First-principles data

Calculations on Na2TaNbO6 [R3] with PBE yield a unit-cell volume (hexagonal axes) of 369.0 Å³, a number of formula units Z of 3 and a volume per atom of 12.30 Å³.

With PBEsol, we obtain for ZrV3N4 [Pm-3m] a conventional cell volume of 75.68 Å³ and a number of formula units Z of 1.

With r²SCAN+rVV10, we obtain for LaPrGeCl2 [P3m1] a volume of the conventional unit cell of 144.8 Å³, a number of formula units Z of 1 and a volume per atom of 28.96 Å³.

With optB86b-vdW, we obtain for GeZrO4 [P-4m2] a cell volume of 64.43 Å³ and a number of formula units Z of 1.

Calculations on ZrPt6Ag [Amm2] with SevenNet-l3i5 (machine-learned potential) yield a unit-cell volume of 787.4 Å³ and a number of formula units Z of 6.

With PET-OMat-S+D3(BJ) (machine-learned potential), we obtain for α-GaPO4 a unit cell volume (Z = 3) of 232.6 Å³.

Calculations on Ca6Sc2O [Fm-3m] with SevenNet-l3i5 (machine-learned potential) yield a conventional cell volume (36 atoms) of 1080 Å³.

Calculations on SnZn3Hf4O12 [Im-3] with PBEsol yield a cell volume V of 470.5 Å³ and a number of atoms in the cell of 40.

Calculations on Ta3InB3 [Cmcm] with r2SCAN yield a volume of the unit cell of 372.4 Å³, a number of formula units Z of 4 and a volume per atom of 13.30 Å³.

With r²SCAN+rVV10, we obtain for BaRh2Zn3 [P6/mmm] a conventional cell volume of 111.4 Å³ and a number of formula units Z of 1.

With HSE06+D3(BJ), we obtain for Te4O4SeS3 [Cm] a unit-cell volume of 431.2 Å³ and a number of atoms in the cell of 24.

Calculations on U2Zr [P6/mmm] with rMS-RPBEl yield a unit-cell volume (Z = 1) of 59.62 Å³.

Calculations on Fe5Ni3 [Im-3m] with PBE yield a volume of the conventional unit cell of 187.1 Å³ and a number of formula units Z of 2.

With PBEsol, we obtain for ZnGa6SiN8 [P-42m] a volume of the conventional unit cell (Z = 1) of 177.9 Å³.

Calculations on orthorhombic perovskite RbNbO3 with LDA yield a unit cell volume (10 atoms) of 129.4 Å³.

With PBEsol, we obtain for CsCl-type SiRu a conventional cell volume (2 atoms) of 24.83 Å³.

Calculations on Zr2TiAu [P4/mmm] with HISS yield a unit cell volume of 80.30 Å³ and a number of formula units Z of 1.

Calculations on Ba3GeSe4 [P4/mmm] with PBEsol yield a unit-cell volume of 258.4 Å³, a number of formula units Z of 1 and a volume per atom of 32.30 Å³.

With AFQMC, we obtain for AlN [F-43m] a volume of the conventional unit cell of 84.41 Å³ and a number of formula units Z of 4.

With r2SCAN, we obtain for HfZrNb2Si4 [Pmm2] a volume of the conventional unit cell (8 atoms) of 135.7 Å³ and a volume per atom of 16.96 Å³.

Calculations on TaVNi6 [Cmmm] with HSEsol yield a unit-cell volume (16 atoms) of 177.1 Å³.

With r2SCAN, we obtain for BaCaAl [P63/mmc] a volume of the unit cell of 214.4 Å³, a number of formula units Z of 2 and a volume per atom of 35.73 Å³.

Calculations on La2BC [C2/m] with r2SCAN yield a cell volume V (Z = 4) of 386.9 Å³.

Calculations on MgCdZn2Se4 [Pm] with PET-MAD-S 1.6+D3(BJ) (machine-learned potential) yield a unit cell volume of 197.2 Å³ and a number of formula units Z of 1.

Calculations on MgCdSe2 [P-4m2] with PET-MAD-S 1.6 (machine-learned potential) yield a unit cell volume of 109.9 Å³ and a number of formula units Z of 1.

Calculations on TlPb2 [P-3m1] with r2SCAN yield a unit cell volume (Z = 1) of 92.91 Å³ and a volume per atom of 30.97 Å³.

With r2SCAN, we obtain for Y2Pt2In [P4/mbm] a unit cell volume (Z = 2) of 219.8 Å³ and a volume per atom of 21.98 Å³.

Calculations on AlGaP2 [R3m] with PBE yield a cell volume V (hexagonal axes) of 250.4 Å³ and a number of formula units Z of 3.

Calculations on 4H-Ag [P63/mmc] with EAM (force field) yield a volume of the conventional unit cell (4 atoms) of 68.21 Å³.

Calculations on CdZnSe2 [R3m] with PBE+D3(BJ) yield a volume of the unit cell (hexagonal axes) of 307.2 Å³ and a number of atoms in the cell of 12.

Calculations on Pd6Te3Se [R3] with HSE06 yield a volume of the unit cell (hexagonal axes) of 621.3 Å³ and a number of formula units Z of 3.

With r2SCAN, we obtain for AlTi4N5 [I4/mmm] a conventional cell volume of 185.6 Å³ and a number of atoms in the cell of 20.